Simulation summary

Calculations on the (100) surface plane of monoclinic CuNiO2 in C2/m (thickness t = 12.1 Å) with HSE12s (remark: doubtful) yield a largest single-site spin moment (m_max) of 1.740 Bohr magnetons.

Calculations on an I-42d CuInTe2 (110)/F-43m InAs (110) heterostructure with r²SCAN+rVV10 (remark: this method missed its lab check) yield a conduction band offset ΔEc (positive if lower in the substrate) of 0.72 eV.

Calculations on rhombohedral Li4CePu3S8 in R-3m with r²SCAN yield a number of electrons in occupied 3p states per S atom of 4.7 and a DOS-weighted average of E − E_VBM over occupied S 3p states of -3.36 eV.

Calculations on the strontium self-interstitial (Sr_i) in tetragonal SrCu2O2 in I41/amd (under the most favorable growth conditions for the defect) with r²SCAN with HSE06 band edges (remark: further charges may be stable) yield an energy of formation for net charge +2 with the electron chemical potential at the VBM of -0.17 eV, an energy of formation for net charge +1 with the electron chemical potential at the VBM of 2.33 eV and an energy of formation for net charge 0 with the electron chemical potential at the VBM of 5.00 eV.

Calculations on the (001) surface plane of monoclinic Ca2WO5 in C2 (O termination above Ca) with r²SCAN yield a surface relaxation Δz of the outer O atoms (relative to the slab center, outward positive) of -0.04 Å.

Calculations on trigonal Na2Pb2Ge2O7 in P-3 with r²SCAN yield a Vzz(Ge) of 10.8 ×10²¹ V/m², an asymmetry parameter of the electric field gradient at Ge of 0.00, a magnitude of e²qQ/h at the Ge site of 51.2 MHz and a highest nuclear quadrupole resonance frequency of germanium of 8.54 MHz.

With r²SCAN, we obtain for monoclinic In3GaSn in P21/m a number of electrons in occupied 5s states per In atom of 1.3, an occupied In 5s band centre relative to EF of -4.53 eV, a number of electrons in occupied 5p states per In atom of 1.6, an occupied In 5p band centre relative to EF of -3.79 eV, a number of electrons in occupied 4s states per Ga atom of 1.3 and an occupied Ga 4s band centre relative to EF of -5.65 eV.

In the lab, BaTiO3 (P4mm) shows a formation enthalpy of -394.8 kcal/mol. With r²SCAN, we obtain for BaTiO3 in P63/mmc a ΔHf of -3.38 eV/atom.

With r²SCAN, we obtain for Na2CaMgF6 in P21/c a ⟨q_Bader⟩(Na) of 0.91 e, a ⟨q_Bader⟩(Ca) of 1.66 e, a ⟨q_Bader⟩(Mg) of 1.79 e and a ⟨q_Bader⟩(F) of -0.88 e.

With HSE06 with spin–orbit coupling, we obtain for conduction electrons in wurtzite-stannite Ag2HgSnS4 a Seebeck coefficient α for a doping density of 1e+18/cm³ at 600 K of -336 μV K⁻¹, a Seebeck coefficient α for a doping density of 1e+19/cm³ at 600 K of -157 μV K⁻¹ and a Seebeck coefficient α for a doping density of 1e+20/cm³ at 600 K of -51 μV K⁻¹.

Calculations on rhombohedral Ca2RhPt3 in R-3m with PBEsol+SOC yield a density of electronic states g(E) within roughly 0.2 eV on either side of the Fermi level of 0.411 states/eV per atom.

Calculations on monoclinic NaGd2Te3 in C2/m with r²SCAN yield a G-modulus of 26 GPa and an E of 64 GPa.

Calculations on Mg5InSi in P4/mmm with SevenNet-0 (machine-learned potential) (remark: without LO-TO splitting) yield a maximum zone-center phonon frequency (no LO-TO splitting) of 241 cm-1.

Calculations on the (120) surface plane of wurtzite-stannite Cu2CdSiS4 (CuS termination above CdS and S, from the bulk band edges) with HSE06 yield a CBM depth below vacuum of 3.35 eV.

With r²SCAN+U, we obtain for tetragonal Sr2CoSnO6 in P4/mmm a maximum local spin magnetic moment μ_spin within a sphere of 2.48 Bohr magnetons.

With r²SCAN with HSE06 band edges, we obtain for aluminum on the germanium site (Al_Ge) in monoclinic AgGeSiP3 in Cm (under the most favorable growth conditions for the defect) (remark: Its formation energy is below zero at every Fermi level, so either the crystal takes up this defect in bulk, or a competing phase that would limit it isn't listed) an energy of formation for net charge 0 with the electron chemical potential at the VBM of -0.16 eV and an energy of formation for net charge -1 with the electron chemical potential at the VBM of -0.11 eV.